DFT results

At the PBEsol level, the (010) surface plane of orthorhombic ordered Mg₀.₂Cd₀.₄Hg₀.₄Te in Imm2 (9.2 Å film) shows a CBM depth below vacuum of 4.1 eV.

At the HSE06 level, the (100) surface plane of monoclinic C₃H₁₂Li₂N₆O₇S in C2/c (terminated by H over HON, from the bulk band edges) shows a CBM depth below vacuum of -0.2 eV.

At the PBEsol level, a 2D sheet of AgScP₂Se₆ shows a CBM depth below vacuum of 4.0 eV.

At the r2SCAN level, the (100) surface plane of monoclinic Ta₂Sm₂O₇Cl₂ in C2/m (terminated by Cl (out of OCl) over Sm, O (out of OCl) and O, from the bulk band edges) (remark: 4f levels left out) shows a CBM depth below vacuum of 4.4 eV.

According to PBEsol, the (100) surface plane of tetragonal ordered Sn₀.₈Ge₀.₂Se in I4 (13.9 Å film) has a CBM depth below vacuum of 4.0 eV.

According to r2SCAN, the (114) surface plane of tetragonal MnSrAsF in P4/nmm (terminated by As over Sr, from the bulk band edges) has a CBM depth below vacuum of 2.5 eV.

According to HSE06, the (100) surface plane of monoclinic SnTi₃O₈ in P2 (terminated by 2 O over TiSn, from the bulk band edges) has a CBM depth below vacuum of 5.0 eV.

At the r2SCAN level, the (001) surface plane of monoclinic ZnCu₂SiSe₂S₂ in C2 (terminated by a half layer of Zn over Se, from the bulk band edges) shows a CBM depth below vacuum of 3.9 eV.

At the HSE06 level, the (110) surface plane of cubic Sc₃YO₆ in Ia-3 (terminated by O over ScO, O and 2 Y, from the bulk band edges) shows a CBM depth below vacuum of 0.5 eV.

According to HSE06, the (11-20) surface of RbNbCl6 in R-3 (4.7 Å film) has a CBM depth below vacuum of 4.7 eV.

At the HSE06 level, the (001) surface plane of tetragonal TiCa₂O₄ in I4/mmm (terminated by O over Ca, from the bulk band edges) shows a CBM depth below vacuum of 1.8 eV.

At the r2SCAN level, the (11-20) surface plane of rhombohedral Zn₂HgBeS₄ in R3m (5.6 Å film) shows a CBM depth below vacuum of 3.9 eV.